DFT results

Ba5Sb4 (space group Cmce) was studied in r²SCAN+rVV10, where its barium phonon band centre equals 76 cm-1 and its antimony phonon band centre equals 88 cm-1. Within r²SCAN+rVV10, Cu2BeSiTe4 (space group I-42m, tetragonal) is found to have a copper phonon band centre of 140 cm-1, a beryllium phonon band centre of 397 cm-1, a silicon phonon band centre of 306 cm-1 and a tellurium phonon band centre of 121 cm-1. BaTm2ZnO5 (space group Pnma, orthorhombic) was studied in r²SCAN, where its barium phonon band centre equals 105 cm-1, its thulium phonon band centre equals 143 cm-1, its zinc phonon band centre equals 203 cm-1 and its oxygen phonon band centre equals 386 cm-1. Cs2PtO2 (space group I4/mmm, tetragonal) was studied in r²SCAN+rVV10, where its cesium phonon band centre equals 64 cm-1, its platinum phonon band centre equals 100 cm-1 and its oxygen phonon band centre equals 354 cm-1. Within r²SCAN+U, GaCrSbO6 (space group P42nm, tetragonal) is found to have a gallium phonon band centre of 225 cm-1, a chromium phonon band centre of 338 cm-1, an antimony phonon band centre of 232 cm-1 and an oxygen phonon band centre of 480 cm-1. LiMnPO4 (space group Cmcm, orthorhombic) was studied in r²SCAN+U, where its lithium phonon band centre equals 355 cm-1, its manganese phonon band centre equals 187 cm-1, its phosphorus phonon band centre equals 640 cm-1 and its oxygen phonon band centre equals 501 cm-1. Within r²SCAN+rVV10, CaZn2Sb2 (space group P-3m1, trigonal) is found to have a calcium phonon band centre of 150 cm-1, a zinc phonon band centre of 120 cm-1 and an antimony phonon band centre of 115 cm-1. Within r²SCAN, MgAuF5 (space group P-1) is found to have a magnesium phonon band centre of 332 cm-1, a gold phonon band centre of 148 cm-1 and a fluorine phonon band centre of 316 cm-1. Within r²SCAN, Ba4Hf3O10 (space group I4/mmm, tetragonal) is found to have a barium phonon band centre of 103 cm-1, a hafnium phonon band centre of 167 cm-1 and an oxygen phonon band centre of 367 cm-1. Within r²SCAN+U, K2Ni3F8 (space group C2/m, monoclinic) is found to have a potassium phonon band centre of 143 cm-1, a nickel phonon band centre of 230 cm-1 and a fluorine phonon band centre of 292 cm-1. Within r²SCAN+U, PrCrTeO6 (space group P-31c, trigonal) is found to have a praseodymium phonon band centre of 123 cm-1, a chromium phonon band centre of 328 cm-1, a tellurium phonon band centre of 260 cm-1 and an oxygen phonon band centre of 461 cm-1. Within r²SCAN, PbZrO3 (space group P21/c, monoclinic) is found to have a lead phonon band centre of 83 cm-1, a zirconium phonon band centre of 214 cm-1 and an oxygen phonon band centre of 378 cm-1. Within r²SCAN, CaMgSn (space group P-62m, hexagonal) is found to have a calcium phonon band centre of 154 cm-1, a magnesium phonon band centre of 197 cm-1 and a tin phonon band centre of 103 cm-1. Within r²SCAN+rVV10, Cd5Te4Se (space group P3m1) is found to have a cadmium phonon band centre of 96 cm-1, a tellurium phonon band centre of 107 cm-1 and a selenium phonon band centre of 134 cm-1. Within r²SCAN, Sr2AlO3F (space group P4/nmm, tetragonal) is found to have a strontium phonon band centre of 156 cm-1, an aluminum phonon band centre of 432 cm-1, an oxygen phonon band centre of 431 cm-1 and a fluorine phonon band centre of 198 cm-1. Heusler Pd2HfAl (space group Fm-3m, cubic) was studied in r²SCAN, where its palladium phonon band centre equals 91 cm-1, its hafnium phonon band centre equals 116 cm-1 and its aluminum phonon band centre equals 236 cm-1. Within r²SCAN, BaScS2F (space group P4/mmm, tetragonal) is found to have a barium phonon band centre of 77 cm-1, a scandium phonon band centre of 237 cm-1, a sulfur phonon band centre of 213 cm-1 and a fluorine phonon band centre of 242 cm-1. Within r²SCAN+U, Na3Co2SbO6 (space group C2/m, monoclinic) is found to have a sodium phonon band centre of 223 cm-1, a cobalt phonon band centre of 207 cm-1, an antimony phonon band centre of 235 cm-1 and an oxygen phonon band centre of 424 cm-1. Sr2Mn(BO3)2 (space group C2/m, monoclinic) was studied in r²SCAN+U, where its strontium phonon band centre equals 136 cm-1, its manganese phonon band centre equals 194 cm-1, its boron phonon band centre equals 894 cm-1 and its oxygen phonon band centre equals 458 cm-1. ordered SrAgSb0.5P0.5 (space group P-6m2, hexagonal) was studied in r²SCAN+rVV10, where its mean vibrational frequency equals 118 cm-1, its Debye temperature θ_D from the average phonon frequency equals 226 K, its largest gap in the phonon spectrum equals 0 cm-1, its zero-point energy (ZPE) equals 21.9 meV/atom and its specific heat c_v at 298 K equals 0.266 kJ/(kg K). Within r²SCAN+rVV10, PdS2 (space group C2/m) is found to have a palladium phonon band centre of 143 cm-1 and a sulfur phonon band centre of 274 cm-1. Within r²SCAN, ordered W0.75Mo0.25 (space group P4/mmm, tetragonal) is found to have a tungsten phonon band centre of 158 cm-1 and a molybdenum phonon band centre of 218 cm-1. Bi6WO12 (space group R-3, rhombohedral) was studied in r²SCAN+rVV10, where its bismuth phonon band centre equals 108 cm-1, its tungsten phonon band centre equals 181 cm-1 and its oxygen phonon band centre equals 362 cm-1. ordered Mg0.5Zn0.5TiO3 (space group R3, rhombohedral) was studied in r²SCAN, where its magnesium phonon band centre equals 314 cm-1, its zinc phonon band centre equals 166 cm-1, its titanium phonon band centre equals 327 cm-1 and its oxygen phonon band centre equals 448 cm-1. SrSi7N10 (space group Pc, monoclinic) was studied in r²SCAN, where its strontium phonon band centre equals 81 cm-1, its silicon phonon band centre equals 543 cm-1 and its nitrogen phonon band centre equals 658 cm-1. Within r²SCAN, Pd3S2 (space group R32, rhombohedral) is found to have a palladium phonon band centre of 132 cm-1 and a sulfur phonon band centre of 245 cm-1. NiAl2GeO6 (space group R3) was studied in r²SCAN+U, where its nickel phonon band centre equals 244 cm-1, its aluminum phonon band centre equals 416 cm-1, its germanium phonon band centre equals 291 cm-1 and its oxygen phonon band centre equals 522 cm-1. RbHgF5 (space group C2/m, monoclinic) was studied in r²SCAN, where its mean vibrational frequency equals 209 cm-1, its Debye temperature θ_D from the average phonon frequency equals 402 K, its largest gap in the phonon spectrum equals 84 cm-1, its zero-point energy (ZPE) equals 38.9 meV/atom and its specific heat c_v at 298 K equals 0.407 kJ/(kg K). Within r²SCAN, LaMnOTe2 (space group C2/m, monoclinic) is found to have a lanthanum phonon band centre of 113 cm-1, a manganese phonon band centre of 159 cm-1, an oxygen phonon band centre of 320 cm-1 and a tellurium phonon band centre of 94 cm-1. KBPO4F (space group Cc) was studied in r²SCAN, where its potassium phonon band centre equals 120 cm-1, its boron phonon band centre equals 864 cm-1, its phosphorus phonon band centre equals 652 cm-1, its oxygen phonon band centre equals 562 cm-1 and its fluorine phonon band centre equals 354 cm-1. Ca2Zn2As3 (space group C2/m) was studied in r²SCAN, where its calcium phonon band centre equals 166 cm-1, its zinc phonon band centre equals 133 cm-1 and its arsenic phonon band centre equals 151 cm-1. Within r²SCAN, LaMg2NbN4 (space group Pmn21, orthorhombic) is found to have a lanthanum phonon band centre of 126 cm-1, a magnesium phonon band centre of 308 cm-1, a niobium phonon band centre of 265 cm-1 and a nitrogen phonon band centre of 485 cm-1.